First-principles data

* Pb2HfTiO6 in P4mm: r²SCAN unit-cell volume 132.8 Å³, number of atoms in the cell 10, volume per atom 13.28 Å³
* A15 Nb3Te: LDA unit-cell volume 138.8 Å³, number of atoms in the cell 8
* TaPt3 in Pmmn: PET-OMat-S (machine-learned potential) unit-cell volume (Z = 2) 127.0 Å³
* LiAg2 in Fd-3m: HSE06 unit-cell volume (Z = 8) 475.9 Å³
* VNbO5 in P2/m: PBE unit-cell volume 226.9 Å³, number of formula units Z 2
* NbSiO4 in I41/amd: HSE06 unit-cell volume (Z = 4) 254.4 Å³
* Be2Ge2P3Sb in C2: HSE06 unit-cell volume 305.6 Å³, number of atoms in the cell 16
* Sr2YZn6 in P6/mmm: r²SCAN unit-cell volume (9 atoms) 206.8 Å³
* C8H12Cl4N4O2V2 in P-1: PET-OMat-S+D3(BJ) (machine-learned potential) unit-cell volume (32 atoms) 426.0 Å³
* Mn3CoGe in P213: r²SCAN unit-cell volume (20 atoms) 268.0 Å³
* Ti4VC5 in R-3m: GFN1-xTB (tight binding) unit-cell volume (hexagonal axes, 30 atoms) 282.8 Å³, volume per atom 9.426 Å³
* CdSn5TeS5 in Cm: r²SCAN unit-cell volume 636.6 Å³, number of atoms in the cell 24
* CaIn in Pm-3m: HSE12s+SOC unit-cell volume (Z = 1) 57.87 Å³
* NbWSiC3 in P3m1: PBEsol unit-cell volume (6 atoms) 73.47 Å³
* Co2Ni3Al3 in Amm2: MEAM (force field) unit-cell volume (Z = 2) 188.6 Å³, volume per atom 11.79 Å³
* CuV2S4 in Fd-3m: PBE+D3 unit-cell volume (56 atoms) 911.7 Å³
* lead indium tantalate (Pb2InTaO6) in C2/m: r²SCAN unit-cell volume (Z = 2) 273.6 Å³
* Cs4BeBi2 in R-3m: LDA unit-cell volume (hexagonal axes, Z = 3) 993.4 Å³, volume per atom 47.30 Å³
* LiCu11(PO4)4 in Cm: r²SCANh unit-cell volume 727.7 Å³, number of formula units Z 2
* calcium nitride bromide (Ca2NBr) in R-3m: r²SCAN unit-cell volume (hexagonal axes, 12 atoms) 244.1 Å³
* RuCoVSi6 in P3m1: PBE unit-cell volume 129.4 Å³, number of formula units Z 1
* LiAlNb2Se4Cl3 in R3: optB86b-vdW unit-cell volume (hexagonal axes, 66 atoms) 1574 Å³
* Fe2SSe in C222: PBE unit-cell volume 151.1 Å³, number of formula units Z 2, volume per atom 18.89 Å³
* VCoGe in P63/mmc: r²SCAN unit-cell volume 73.42 Å³, number of formula units Z 2